Q: What does GGA-PBE give for K2ZrMoO6 [P4/mmm]?
A: The volume of the conventional unit cell is 136.0 Å³ and the number of atoms in the cell is 10.

Q: What does LDA+U give for SrCaTi2O6 [P4/mmm]?
A: The unit cell volume is 113.3 Å³ and the number of formula units Z is 1.

Q: What does PET-OMat-S (machine-learned potential) give for Co3Ni2Si10 [Immm]?
A: The conventional cell volume is 387.4 Å³, the number of formula units Z is 2 and the volume per atom is 12.91 Å³.

Task: estimate the SevenNet-l3i5 (machine-learned potential) result for BaAg2As2 [I4/mmm].
Answer: unit cell volume 242.7 Å³ and number of formula units Z 2

Q: What does GGA-PBEsol give for TaFe3 [Fm-3m]?
A: The unit cell volume is 198.9 Å³, the number of formula units Z is 4 and the volume per atom is 12.43 Å³.

Task: estimate the PET-MAD-S 1.6 (machine-learned potential) result for Ba8Cu3Au [C2/m].
Answer: volume of the unit cell 972.9 Å³ and number of formula units Z 2

Task: estimate the r²SCAN result for Cd4Te3O [P-43m].
Answer: conventional cell volume (Z = 1) 234.9 Å³

Task: estimate the GGA-PBEsol result for Ti2V2CN [I-4m2].
Answer: cell volume (12 atoms) 140.7 Å³ and volume per atom 11.72 Å³

Task: estimate the GGA-PBEsol result for Pt3PdNi4 [P4mm].
Answer: cell volume 102.1 Å³ and number of atoms in the cell 8

Q: What does r2SCAN+rVV10 give for Ba6O [R-3]?
A: The cell volume V (hexagonal axes, Z = 3) is 1038 Å³.

Task: estimate the r2SCAN+rVV10 result for Ca2Cu3O4Br2 [I4/mmm].
Answer: volume of the unit cell 362.3 Å³, number of formula units Z 2 and volume per atom 16.47 Å³

Q: What does r²SCAN give for Mg5Au6 [Immm]?
A: The unit cell volume is 398.2 Å³, the number of formula units Z is 2 and the volume per atom is 18.10 Å³.

Task: estimate the r²SCAN result for Ba5Bi6O18 [R3m].
Answer: cell volume (hexagonal axes) 1369 Å³ and number of formula units Z 3

Q: What does r2SCAN+rVV10 give for sphalerite-type cadmium selenide?
A: The cell volume V is 227.1 Å³, the number of formula units Z is 4 and the volume per atom is 28.39 Å³.

Q: What does SevenNet-0 (machine-learned potential) give for InAlO3 [R3m]?
A: The unit cell volume (hexagonal axes) is 168.9 Å³ and the number of atoms in the cell is 15.

Q: What does PET-OMat-S (machine-learned potential) give for β1-NiZn?
A: The unit-cell volume (2 atoms) is 24.03 Å³ and the volume per atom is 12.01 Å³.

Q: What does GGA-PBE give for Mn4CdO8 [C2/m]?
A: The cell volume is 326.1 Å³ and the number of formula units Z is 2.

Task: estimate the PET-OMAD-S+D3(BJ) (machine-learned potential) result for HP3-silicon disulfide.
Answer: cell volume V (12 atoms) 242.6 Å³

Q: What does GGA-PBEsol give for Nb3C [Cmcm]?
A: The volume of the unit cell is 224.7 Å³ and the number of formula units Z is 4.

Task: estimate the MACE-MPA-0 (machine-learned potential) result for SbGaAl2N4 [Pm].
Answer: volume of the conventional unit cell (Z = 1) 103.6 Å³ and volume per atom 12.95 Å³

Q: What does r2SCAN+D3(BJ) give for MoReS4 [Pmmn]?
A: The cell volume is 212.7 Å³ and the number of formula units Z is 2.

Task: estimate the rigid-ion Morse (force field) result for TiGe2O6 [C222].
Answer: volume of the unit cell (18 atoms) 319.9 Å³ and volume per atom 17.77 Å³

Task: estimate the SCAN+rVV10 result for Ru4Al3Sn [Pmmm].
Answer: cell volume (8 atoms) 110.6 Å³ and volume per atom 13.83 Å³

Q: What does r2SCAN+rVV10 give for Be2Al3SiC2N3 [R3m]?
A: The unit cell volume (hexagonal axes, Z = 3) is 313.5 Å³ and the volume per atom is 9.500 Å³.